{"compound": "AgSb₂Te₄", "space_group": "R3̄m", "method": "r²SCAN+D4", "sliding energy barrier [meV/Å²]": 1.57}